Compound & Symmetry & System & Functional & Result \\
\hline
SmRh$_3$C & Pm-3m & - & DFT-r2SCAN & imaginary part of the interband dielectric function at 3 eV 17; imaginary part of the interband dielectric function at 5 eV 12 \\
gamma′-trinickel aluminide & - & +3.6% biaxial strain parallel to (110), zero out-of-plane strain & HISS & lowest ω$_{opt}$(Γ) (< 0 if imaginary) 190.8 cm-1 \\
Cu$_5$Sn & F-43m & - & DFT-r2SCAN & Cu 3d electron count per atom (filled states) 9.8; mean energy of the filled copper 3d states measured from the Fermi level -2.95 eV; Sn 5s electron count per atom (filled states) 1.6; mean energy of the filled tin 5s states measured from the Fermi level -7.58 eV; Sn 5p electron count per atom (filled states) 3.2; mean energy of the filled tin 5p states measured from the Fermi level -3.93 eV \\
Ta$_2$VO$_6$ & P-31m & - & r2SCAN+U & V-projected spin moment magnitude from a calculation with spin-orbit coupling 2.31 Bohr magnetons \\